Simulation summary

Q: What does WC give for W2Mn3Co in R-3m?
A: The density of states within about 0.2 eV of the Fermi level is 1.044 states/eV per atom.

Task: estimate the hybrid DFT (HSE06) result for Fe4Pt4Ni in I4/mmm (pressure: 8 GPa).
Answer: density of states within about 0.2 eV of the Fermi level 0.409 states/eV per atom, spin polarisation near the Fermi level -44.74 % and largest spin moment on one atom 3.434 μB

Q: What does hybrid DFT (HSE06) give for Ag3Al in Imm2?
A: The density of states within about 0.2 eV of the Fermi level is 0.243 states/eV per atom and the mean Fermi velocity is 11.54 10⁵ m/s.

Q: What does hybrid DFT (HSE06) give for TiRhCu2Ni2 in Imm2?
A: The density of states within about 0.2 eV of the Fermi level is 0.493 states/eV per atom, the shear modulus (Hill average) is 74.66 GPa, the Young's modulus (Hill average) is 198.0 GPa, the Poisson's ratio (Hill average) is 0.326, the longitudinal speed of sound in a polycrystal is 5.680 km/s and the transverse speed of sound in a polycrystal is 2.885 km/s.

Q: What does hybrid DFT (HSE06) give for HfTaCu in P4/nmm?
A: The density of states within about 0.2 eV of the Fermi level is 0.835 states/eV per atom.

Task: estimate the DFT (PBEsol) result for YbPtAs in P-62m (pressure: 6 GPa) (remark: doubtful: two programs disagree under PBEsol).
Answer: density of states within about 0.2 eV of the Fermi level 0.331 states/eV per atom

Task: estimate the DFT (PBEsol) result for a (11-20) film of SrSn2Ge2 (about 10 Å thick (on the ordered crystal's own axes)).
Answer: density of states within about 0.2 eV of the Fermi level 0.534 states/eV per atom

Task: estimate the LDA (VWN) result for Ti3Co2Cu in P4/mmm.
Answer: density of states within about 0.2 eV of the Fermi level 1.216 states/eV per atom

Q: What does r2SCAN+SOC give for Heusler ScPt2Al?
A: The density of states within about 0.2 eV of the Fermi level is 0.423 states/eV per atom and the mean Fermi velocity is 7.265 10⁵ m/s.

Q: What does BEEF-vdW give for ZrAuGa in C2/m?
A: The density of states within about 0.2 eV of the Fermi level is 0.698 states/eV per atom.

Q: What does hybrid DFT (HSE06) give for LaFeSi3 in I4mm (under uniaxial strain of -4.5% in the [110] direction)?
A: The density of states within about 0.2 eV of the Fermi level is 0.316 states/eV per atom.

Q: What does DFT (PBEsol) give for In2SnGeS4 in P2/m?
A: The density of states within about 0.2 eV of the Fermi level is 0.413 states/eV per atom, the shear modulus (Hill average) is 23.93 GPa, the Young's modulus (Hill average) is 64.08 GPa, the Poisson's ratio (Hill average) is 0.339, the longitudinal speed of sound in a polycrystal is 4.312 km/s and the transverse speed of sound in a polycrystal is 2.127 km/s.

Q: What does mBEEF give for Zr2PdN in P6_3/mmc?
A: The density of states within about 0.2 eV of the Fermi level is 0.782 states/eV per atom.

Q: What does OFR2 give for Mg2Fe2Ge2N in C2/m?
A: The density of states within about 0.2 eV of the Fermi level is 0.497 states/eV per atom.

Q: What does AM05 give for AlB3N3P in Amm2?
A: The density of states within about 0.2 eV of the Fermi level is 0.156 states/eV per atom.

Q: What does r2SCAN+D4 give for SrLiZn in P4/nmm (at the lattice parameters of SrMgZn)?
A: The density of states within about 0.2 eV of the Fermi level is 0.765 states/eV per atom.

Q: What does DFT (PBEsol) give for the (001) facet of SrPd4Si2 in P4_2/mnm (5.6 Å thick)?
A: The density of states within about 0.2 eV of the Fermi level is 0.395 states/eV per atom.

Q: What does HSEsol give for TaFePtPd in I-4m2 (-1% (001) biaxial strain)?
A: The density of states within about 0.2 eV of the Fermi level is 0.347 states/eV per atom, the spin polarisation near the Fermi level is -28.92 %, the largest spin moment on one atom is 2.856 μB, the energy relative to the unstrained cell is 3.296 meV/atom and the mean in-plane stress, positive in tension is -3.705 GPa.

Task: estimate the DFT (PBEsol) result for TbCuAs2 in P4/nmm ((001) biaxial strain, ε_∥ = +1.5%, ε_⊥ = 0).
Answer: density of states within about 0.2 eV of the Fermi level 1.967 states/eV per atom, spin polarisation near the Fermi level -84.22 %, largest spin moment on one atom 5.911 μB, energy relative to the unstrained cell 6.051 meV/atom and mean in-plane stress, positive in tension 3.312 GPa

Q: What does hybrid DFT (HSE06) give for Pd3Au in I4/mmm (-0.75% biaxial strain in the (100) plane)?
A: The density of states within about 0.2 eV of the Fermi level is 0.954 states/eV per atom, the mean Fermi velocity is 3.772 10⁵ m/s, the energy relative to the unstrained cell is 0.244 meV/atom and the mean in-plane stress, positive in tension is 0.089 GPa.

Q: What does WC give for Pd3AgCu2 in P4/mmm?
A: The density of states within about 0.2 eV of the Fermi level is 0.971 states/eV per atom.

Q: What does optPBE-vdW give for Y4SnSbS2 in P2/m (-2.4% (010) biaxial strain)?
A: The density of states within about 0.2 eV of the Fermi level is 0.313 states/eV per atom.

Task: estimate the HSE03 result for VRuPdSi3 in Pmm2 (at the lattice parameters of VRuCoSi3).
Answer: density of states within about 0.2 eV of the Fermi level 0.327 states/eV per atom

Q: What does DFT (r2SCAN) give for BaMgAgGe2 in I-4m2?
A: The density of states within about 0.2 eV of the Fermi level is 0.256 states/eV per atom.

Q: What does HSEsol+SOC give for PbCdSnTe3 in Imm2?
A: The density of states within about 0.2 eV of the Fermi level is 0.069 states/eV per atom.

Task: estimate the v2-sregTM result for ordered ZnS0.5Se0.5 in I4_1/amd (pressure: 2 GPa).
Answer: density of states within about 0.2 eV of the Fermi level 0.216 states/eV per atom

Q: What does MGGAC give for CuAl in Amm2?
A: The density of states within about 0.2 eV of the Fermi level is 0.254 states/eV per atom.

Task: estimate the DFT (PBEsol) result for Ta6O in C2/m (at 20 GPa).
Answer: density of states within about 0.2 eV of the Fermi level 0.493 states/eV per atom

Q: What does N12 give for RhAgCu5Al in Pmm2 (under +1.12% shear between [010] and [001])?
A: The density of states within about 0.2 eV of the Fermi level is 0.389 states/eV per atom.

Q: What does DFT (PBEsol) give for the (110) facet of Zr5Ru4Ni in P4/mmm (9.1 Å thick)?
A: The density of states within about 0.2 eV of the Fermi level is 0.789 states/eV per atom.

Task: estimate the BEEF-vdW result for SnZn4O5 in Immm.
Answer: density of states within about 0.2 eV of the Fermi level 0.046 states/eV per atom

Task: estimate the DFT-LDA result for VPt3 in P6_3/mmc.
Answer: density of states within about 0.2 eV of the Fermi level 1.241 states/eV per atom, largest spin moment on one atom 0.000 μB and spin polarisation near the Fermi level 6.24 %
In the lab, VPt3 (phase not stated) shows an ordered moment of 1 μB (for V, 1.7 K, atomically ordered).